Task: estimate the r2SCAN+rVV10 result for amorphous Hf17.1Nb14O69 (remark: a learned potential made the glass).
Answer: Cahill-Pohl lower limit to the thermal conductivity at 300 K 0.90 W/mK, Cahill-Pohl lower limit to the thermal conductivity at high T 1.0 W/mK, longitudinal acoustic (LA) sound velocity vLA 4.78 km/s and vT 2.56 km/s

Q: What does r2SCAN+rVV10 give for amorphous Si22.4Y8.9Al4.3O64.5 (remark: a learned potential made the glass)?
A: The Cahill-Pohl lower limit to the thermal conductivity at 300 K is 1.0 W/mK, the Cahill-Pohl lower limit to the thermal conductivity at high T is 1.2 W/mK, the longitudinal acoustic (LA) sound velocity vLA is 5.58 km/s and the vT is 3.21 km/s.

Q: What does r2SCAN+rVV10 give for amorphous Al50Hf50 oxynitride with 50% N (remark: a learned potential made the glass)?
A: The Cahill-Pohl lower limit to the thermal conductivity at 300 K is 1.1 W/mK, the Cahill-Pohl lower limit to the thermal conductivity at high T is 1.2 W/mK, the longitudinal acoustic (LA) sound velocity vLA is 5.59 km/s and the vT is 3.02 km/s.

Task: estimate the r2SCAN+rVV10 result for amorphous B2C3 (density 2.356 g/cm³) (remark: a learned potential made the glass).
Answer: Cahill-Pohl lower limit to the thermal conductivity at 300 K 1.8 W/mK, Cahill-Pohl lower limit to the thermal conductivity at high T 3.6 W/mK, longitudinal acoustic (LA) sound velocity vLA 12.1 km/s and vT 6.94 km/s